Task: estimate the r²SCAN+rVV10 result for C14H6CoKN2O8 (I41/a, #88).
Answer: stiffness matrix element C11 36.6 GPa, stiffness matrix element C12 15.5 GPa, stiffness matrix element C13 17.0 GPa, stiffness matrix element C33 36.0 GPa, stiffness matrix element C44 6.9 GPa and stiffness matrix element C66 10.3 GPa

Task: estimate the r2SCAN result for BaMg4Au (Pmma, #51).
Answer: stiffness matrix element C44 23.0 GPa, stiffness matrix element C55 14.1 GPa and stiffness matrix element C66 31.7 GPa

Q: What does r2SCAN give for Mg2ZnRuO6 (R3, #146)?
A: The stiffness matrix element C11 is 247 GPa, the stiffness matrix element C12 is 127 GPa, the stiffness matrix element C13 is 82.6 GPa, the stiffness matrix element C33 is 225 GPa, the stiffness matrix element C44 is 45.6 GPa and the stiffness matrix element C14 is 26.9 GPa.

Task: estimate the r2SCAN result for Sc2Mo2C3 (C2/m, #12).
Answer: stiffness matrix element C46 -10.2 GPa

Task: estimate the r2SCAN result for CaAlO(BO3) (Ccc2, #37).
Answer: stiffness matrix element C11 119 GPa, stiffness matrix element C12 84.9 GPa, stiffness matrix element C13 62.5 GPa, stiffness matrix element C22 130 GPa, stiffness matrix element C23 56.5 GPa and stiffness matrix element C33 196 GPa

Task: estimate the r2SCAN result for CaCu2SiSe4 (I-42m, #121).
Answer: stiffness matrix element C11 88.8 GPa, stiffness matrix element C12 61.0 GPa, stiffness matrix element C13 51.0 GPa, stiffness matrix element C33 48.5 GPa, stiffness matrix element C44 20.4 GPa and stiffness matrix element C66 10.2 GPa

Q: What does r2SCAN give for Y4S3 (C2/m, #12)?
A: The stiffness matrix element C44 is 43.8 GPa, the stiffness matrix element C55 is 39.2 GPa, the stiffness matrix element C66 is 62.1 GPa, the stiffness matrix element C15 is 1.3 GPa, the stiffness matrix element C25 is -2.8 GPa and the stiffness matrix element C35 is 11.0 GPa.

Task: estimate the r2SCAN result for Bi2MgPdO6 (P21/c).
Answer: stiffness matrix element C44 78.1 GPa, stiffness matrix element C55 70.0 GPa, stiffness matrix element C66 63.4 GPa, stiffness matrix element C15 -13.7 GPa, stiffness matrix element C25 -5.2 GPa and stiffness matrix element C35 -0.8 GPa

Task: estimate the r2SCAN result for Zr4Ni (P-1).
Answer: stiffness matrix element C24 4.5 GPa, stiffness matrix element C25 11.0 GPa, stiffness matrix element C26 2.8 GPa, stiffness matrix element C34 -3.5 GPa, stiffness matrix element C35 0.5 GPa and stiffness matrix element C36 -6.0 GPa

Q: What does r2SCAN give for Pd3B (Imm2)?
A: The stiffness matrix element C44 is 42.0 GPa, the stiffness matrix element C55 is 12.6 GPa and the stiffness matrix element C66 is 54.9 GPa.

Task: estimate the r²SCAN+U result for Ba4Y2Fe2O11 (Pmc21, #26).
Answer: stiffness matrix element C44 53.2 GPa, stiffness matrix element C55 52.8 GPa and stiffness matrix element C66 48.6 GPa

Q: What does r2SCAN give for La6Ru2RhAu (R3, #146)?
A: The stiffness matrix element C15 is 3.1 GPa.